Simulation summary

BaTiV2O8 [P-3m1], neutral V vacancy, V-rich; r2SCAN; unrelaxed defect formation energy 16.92 eV; change in total magnetic moment 1 μ_B
triclinic TmSbO<sub>4</sub> [P-1, triclinic]; r2SCAN (remark: 4f levels left out); calculated bandgap energy 3.29 eV
hexagonal NaAlPH [P6<sub>3</sub>mc, hexagonal]; PET-OMat-S (machine-learned potential); average volume per atom 17.7 Å³/atom
HfZrO<sub>4</sub> [Pc, monoclinic], aluminum-tungsten pair (AlZr–WHf), modeled as an ordered alloy; HSE06 (remark: some electrons of Al_Zr–W_Hf(-4) may be the host's own); (3-/4-) transition level above the valence band 5.24 eV; (3-/4-) transition level below the conduction band 0.34 eV
cubic Ba₂IrNbO₆ [#225], temperature: 600 K; r2SCAN; phonon frequency below which 50% of the heat is carried 76 cm-1; phonon frequency below which 90% of the heat is carried 302 cm-1
Hf2Al6Ge [C2/m]; r2SCAN; main component V<sub>zz</sub> of the EFG tensor at Hf -7.48 ×10²¹ V/m²; EFG asymmetry parameter η at the Hf site 0.86; size of the Hf NMR quadrupolar coupling C<sub>Q</sub> 610 MHz; highest ν<sub>NQR</sub>(Hf) 120 MHz; main component V<sub>zz</sub> of the EFG tensor at Ge 20.4 ×10²¹ V/m²; EFG asymmetry parameter η at the Ge site 0.21
trigonal FeNiGa [P3m1, trigonal]; r2SCAN; mean Bader effective charge Q<sub>B</sub> of Fe 0.16 e; mean Bader effective charge Q<sub>B</sub> of Ni -0.35 e; mean Bader effective charge Q<sub>B</sub> of Ga 0.19 e
tetragonal FeZrTaO<sub>6</sub> [P4<sub>2</sub>nm, tetragonal]; r²SCAN+U; basal-plane hole effective mass 2.0 m_0; c-axis hole effective mass 2.4 m_0
Nb2PdSn2 [P63/mmc]; r2SCAN; enthalpy of formation -0.05 eV/atom
monoclinic LiSr<sub>15</sub>(O<sub>2</sub>)<sub>16</sub> [Cm, monoclinic]; r²SCAN0; average volume per atom 13.6 Å³/atom
Y3Pd2PtIn3 [P-62m]; r2SCAN; ε<sub>2</sub>^inter(3 eV) 10; ε<sub>2</sub>^inter(5 eV) 7.5
monoclinic SbBO<sub>3</sub> [Cc, monoclinic]; r²SCAN + SOC; r2SCAN+SOC band gap 3.87 eV
monoclinic K<sub>2</sub>CuSi<sub>4</sub>O<sub>10</sub> [P2<sub>1</sub>/m, monoclinic]; r²SCAN+U; Curie–Weiss temperature -1.1 K
rhombohedral CaBi<sub>2</sub>HfO<sub>6</sub> [R3, rhombohedral], hole transport; HSE06 + SOC (remark: The holes are so heavy that they may hop rather than move in bands, which the calculation assumes); (S²σ/τ)_max at T = 300 K 11 ×10¹⁰ W/(m K² s); (S²σ/τ)_max at T = 600 K 10 ×10¹⁰ W/(m K² s); (S²σ/τ)_max at T = 900 K 11 ×10¹⁰ W/(m K² s)
monoclinic Sc<sub>3</sub>Ni<sub>7</sub>P<sub>4</sub> [C2/m, monoclinic]; r2SCAN; single-crystal elastic constant C44 109 GPa; single-crystal elastic constant C55 89.1 GPa; single-crystal elastic constant C66 108 GPa; single-crystal elastic constant C15 -7.2 GPa; single-crystal elastic constant C25 -3.4 GPa; single-crystal elastic constant C35 9.3 GPa
orthorhombic CaCo<sub>2</sub>SiC [Cmcm, orthorhombic]; r2SCAN; size of the Co NMR quadrupolar coupling C<sub>Q</sub> 60.7 MHz; highest ν<sub>NQR</sub>(Co) 12.6 MHz; main component V<sub>zz</sub> of the EFG tensor at Si 2.82 ×10²¹ V/m²; EFG asymmetry parameter η at the Si site 0.19; main component V<sub>zz</sub> of the EFG tensor at C -3.15 ×10²¹ V/m²; EFG asymmetry parameter η at the C site 0.39